With r²SCAN, we obtain for Rh4Pt [Immm] an energy above the ground-state hull of 7 meV per atom, a cohesive energy of 5.50 eV/atom, an electronic density of states at the Fermi level N(EF) of 1.36 per eV per atom, a band-structure Sommerfeld coefficient γ_band of 16.00 mJ/(mol K²), a density ρ of 14.36 g/cm^3 and a formation enthalpy with spin-orbit coupling of -0.016 eV/atom. With r²SCAN, we obtain for As₂La₃N₃Ni₂ [#139] an energy above the ground-state hull of 0.0 meV per atom, a cohesive energy of 5.25 eV/atom, an electronic density of states at the Fermi level N(EF) of 0.36 per eV per atom, a band-structure Sommerfeld coefficient γ_band of 8.4 mJ/(mol K²) and a density ρ of 7.30 g/cm^3. With r²SCAN, we obtain for La₂Mg₁₆Pd [#160] an energy above the ground-state hull of 48 meV per atom, a cohesive energy of 2.19 eV/atom, an electronic density of states at the Fermi level N(EF) of 0.56 per eV per atom, a band-structure Sommerfeld coefficient γ_band of 24.9 mJ/(mol K²) and a density ρ of 2.83 g/cm^3. With r²SCAN, we obtain for CaFe2SiC [Cmcm] an energy above the ground-state hull of 140 meV per atom, a cohesive energy of 4.89 eV/atom, an electronic density of states at the Fermi level N(EF) of 0.44 per eV per atom, a band-structure Sommerfeld coefficient γ_band of 5.20 mJ/(mol K²) and a density ρ of 4.71 g/cm^3.